First-principles data

As₂P₅Br₃ [Cm] by PBE+D3(BJ) -> cell volume 443.5 Å³, number of atoms in the cell 20
C₁₄H₁₄N₈S₄ [P2₁/c] by r2SCAN+rVV10 -> cell volume (Z = 2) 872.8 Å³
CaPd₂P₂ [I4/mmm] by optB88-vdW -> cell volume 171.2 Å³, number of formula units Z 2
Cd2SSe [Pmn21] by PET-MAD-S 1.6 (machine-learned potential) -> cell volume 216.1 Å³, number of formula units Z 2, volume per atom 27.02 Å³
Ba5Co2BiO10 [Cm] by PBE+U -> cell volume (Z = 2) 609.5 Å³
MnNiW₂O₈ [C2/m] by PBE+U -> cell volume 694.1 Å³, number of formula units Z 4, volume per atom 14.46 Å³
Sn₃Pb₃C₄Ge₂ [Pmm2] by PET-MAD-S 1.6 (machine-learned potential) -> cell volume (Z = 1) 255.0 Å³, volume per atom 21.25 Å³
Nb₄Sn₂C [Pbam] by r²SCAN -> cell volume (14 atoms) 249.2 Å³
Bi4AsTe2Se2Br [Cm] by PBEsol+D3(BJ) -> cell volume (Z = 2) 587.5 Å³, volume per atom 29.38 Å³
BaAg4Ga2 [Cmmm] by r²SCAN -> cell volume 304.2 Å³, number of atoms in the cell 14
potassium auride (KAu) [Fm3̄m] by CHGNet 0.3.0 (machine-learned potential) -> cell volume 321.4 Å³, number of formula units Z 4
AlNbO4 [I-4m2] by GGA-PBEsol -> cell volume 136.6 Å³, number of atoms in the cell 12
Y₃Pd₃Si₂Ge [P6̄2m] by GGA-PBEsol -> cell volume (9 atoms) 164.4 Å³
EuMgAg [Pnma] by GGA-PBE -> cell volume 317.0 Å³, number of formula units Z 4
ZrTi₂S [Cmcm] by PET-OMat-S (machine-learned potential) -> cell volume 263.1 Å³, number of formula units Z 4, volume per atom 16.44 Å³
cubic scandium mononitride by LDA -> cell volume (8 atoms) 86.78 Å³
TiW [Cmmm] by r²SCAN -> cell volume (20 atoms) 323.2 Å³
scheelite calcium tungsten oxide by HSEsol -> cell volume 303.4 Å³, number of atoms in the cell 24
Rb2Sr2Cl3I3 [Pmmm] by GGA-PBE -> cell volume 454.0 Å³, number of formula units Z 1
Au₃SiTe₄ [I4̄2m] by GGA-PBEsol -> cell volume (Z = 2) 462.6 Å³
α′-Ag3In [Pm-3m] by HSE06 -> cell volume (4 atoms) 74.66 Å³, volume per atom 18.66 Å³
In₃Bi₆SbAs₂ [C2/m] by vdW-DF2 -> cell volume 832.7 Å³, number of formula units Z 2
PNO [I2₁2₁2₁] by LDA -> cell volume 147.1 Å³, number of formula units Z 4, volume per atom 12.26 Å³
NaLiTe [Pnma] by r²SCAN -> cell volume 294.0 Å³, number of atoms in the cell 12
Tl₇SbSe₆ [R3] by r2SCAN+rVV10 -> cell volume (hexagonal axes, Z = 3) 1306 Å³
zirconium tritelluride (ZrTe₃) [P2₁/m] by rVV10 -> cell volume (8 atoms) 244.6 Å³
rhenium triboride (ReB₃) [R3̄m] by r²SCAN -> cell volume (hexagonal axes) 217.4 Å³, number of atoms in the cell 24
Ba3La6CoRu2 [P-31m] by GGA-PBEsol -> cell volume (Z = 1) 426.1 Å³, volume per atom 35.51 Å³
TaNb [R-3m] by GGA-PBE -> cell volume (hexagonal axes) 112.4 Å³, number of formula units Z 3
Sr₂PtO₂S₂ [Imm2] by MACE-MPA-0 (machine-learned potential) -> cell volume (Z = 2) 276.9 Å³, volume per atom 19.78 Å³
wulfenite (lead(II) molybdate) by GGA-PBE -> cell volume 373.7 Å³, number of formula units Z 4
Sm2Pt2Cd [P4/mbm] by GGA-PBE -> cell volume (Z = 2) 233.4 Å³